Calculated properties

Formula, Space group, Method, Result
CdI2-type PtSe2, -, PBE+D3(BJ), unit-cell volume 59.35 Å³; number of formula units Z 1; volume per atom 19.78 Å³
Ag24SbO4(PO4)7, "I23, No. 197", r2SCANh, unit-cell volume 1768 Å³; number of atoms in the cell 128
Mn3Se2S4, P3m1, r2SCAN meta-GGA, unit-cell volume 184.0 Å³; number of formula units Z 1
BaPd2As2, P4/mmm, r2SCAN meta-GGA, unit-cell volume 111.5 Å³; number of atoms in the cell 5
MgZr2Sn, P4/mmm, DFT (PBEsol), unit-cell volume 84.35 Å³; number of formula units Z 1
W2MoB2, "P4/mbm, No. 127", LAK, unit-cell volume (10 atoms) 116.2 Å³; volume per atom 11.62 Å³
LaRu3Si2, "P6/mmm, No. 191", DFT (PBEsol), unit-cell volume 98.30 Å³; number of atoms in the cell 6
Cu4S2TeSe, "P-6m2, No. 187", MACE-MPA-0 (machine-learned potential), unit-cell volume 135.6 Å³; number of formula units Z 1
Al2PAs, "P-4m2, No. 115", DFT (PBEsol), unit-cell volume 86.62 Å³; number of formula units Z 1
CaCN2, P63/mmc, optB88-vdW, unit-cell volume 116.8 Å³; number of formula units Z 2; volume per atom 14.60 Å³
baddeleyite-type TiO2, "P2_1/c, No. 14", DFT (PBE), unit-cell volume (12 atoms) 119.6 Å³
Cu2SiO4, "I-42d, No. 122", r2SCAN+D4, unit-cell volume 312.5 Å³; number of formula units Z 4; volume per atom 11.16 Å³
AuIn, "I4_1/amd, No. 141", MS0, unit-cell volume 156.4 Å³; number of formula units Z 4
Ni6InSb, "P-6m2, No. 187", DFT-LDA, unit-cell volume (8 atoms) 96.58 Å³; volume per atom 12.07 Å³
C3H18ClLaNO13P3, "Cc, No. 9", r2SCAN+rVV10, unit-cell volume 1517 Å³; number of formula units Z 4
BaSrPb4As4, P2/m, optB88-vdW, unit-cell volume (10 atoms) 332.5 Å³
wurtzite MgS, -, r2SCAN meta-GGA, unit-cell volume 90.85 Å³; number of formula units Z 2
YPt3Ge, P4mm, AM05, unit-cell volume (5 atoms) 91.05 Å³
Ba2ScSbO6, "Fm-3m, No. 225", r2SCAN meta-GGA, unit-cell volume (40 atoms) 556.4 Å³
Hf2Nb3N5, I4/mmm, SevenNet-0 (machine-learned potential), unit-cell volume 227.6 Å³; number of atoms in the cell 20
H2MnOCl2, Pnma, SevenNet-l3i5 (machine-learned potential), unit-cell volume (24 atoms) 408.5 Å³; volume per atom 17.02 Å³
Mg2PbSi, "P6_3/mmc, No. 194", MACE-MPA-0 (machine-learned potential), unit-cell volume 205.8 Å³; number of atoms in the cell 8; volume per atom 25.73 Å³
PbNiO3, Pm-3m, r2SCAN meta-GGA, unit-cell volume (5 atoms) 54.17 Å³
Ti3MoCN, "Imm2, No. 44", CHGNet 0.3.0 (machine-learned potential), unit-cell volume (Z = 2) 152.3 Å³; volume per atom 12.69 Å³